the CoSi/AlP(001) metal-semiconductor junction was studied in r²SCAN with HSE06 band edges (remark: this method failed a lab check: a barrier's change between two contacts on one III–V crystal; this method failed a lab check: a barrier's change between two nitrides or other such compounds on Si or Ge), where its electron barrier equals 0.71 eV and its hole barrier equals 1.55 eV.

P21/m HfTe3(001) on C2/m As2Te3(201) was studied in r²SCAN+rVV10 with HSE06 band edges (remark: this method failed a lab check: a barrier's change between two metals on one substrate), where its electron barrier equals 0.516 eV and its hole barrier equals 0.149 eV.

Within r²SCAN with HSE06 band edges, the Pd2Si/GaN(000-1) metal-semiconductor junction (remark: this method failed its lab check) is found to have an electron barrier of 1.99 eV and a hole barrier of 1.17 eV.

Pd(001) on B2O3(01−11) (trigonal boria structure) was studied in r²SCAN+rVV10 with HSE06 band edges, where its electron barrier equals 3.68 eV.

Within r²SCAN+rVV10 with HSE06 band edges, P63/mmc Ti2AlC(0001) on P4/nmm SrHCl(001) (remark: this method failed a lab check: a barrier's change between two metals on one substrate) is found to have an electron barrier of 0.75 eV and a hole barrier of 4.29 eV.

Within r²SCAN+rVV10 with HSE06 band edges, Mo(110) on Al2O3(0001) (corundum structure) is found to have an electron barrier of 4.59 eV.

ZrB2 on 6H-SiC(0001) was studied in r²SCAN with HSE06 band edges (remark: this method failed its lab check), where its electron barrier equals 0.85 eV and its hole barrier equals 2.06 eV.

Within r²SCAN+rVV10 with HSE06 band edges, a Mo2C(010)/cubic GaN(110) stack (remark: this method failed a lab check: a barrier's change between two metals on one substrate) is found to have an electron barrier of 0.80 eV and a hole barrier of 2.20 eV.

Within r²SCAN+rVV10 with HSE06 band edges, a BaNb4O6(001)/BeS(110) stack (remark: this method failed a lab check: a barrier's change between two metals on one substrate) is found to have an electron barrier of 0.759 eV and a hole barrier of 3.32 eV.

Within r²SCAN with hybrid band edges, the a-Mg0.6Lu0.4O1.03N0.11/Ge interface (remark: a learned potential made the glass; this method failed its lab check) is found to have an electron barrier of 2.326 eV and a hole barrier of 1.612 eV.

Within r²SCAN+rVV10 with HSE06 band edges, a ScGe(001)/RbI(100) stack (remark: this method failed a lab check: a barrier's change between two metals on one substrate) is found to have an electron barrier of 1.11 eV and a hole barrier of 3.49 eV.

Within r²SCAN+rVV10 with HSE06 band edges, a Mo(100)/tetragonal ZrO2(001) stack, fit 2 (remark: this method failed a lab check: a barrier's change between two metals on one substrate) is found to have an electron barrier of 1.24 eV and a hole barrier of 4.45 eV.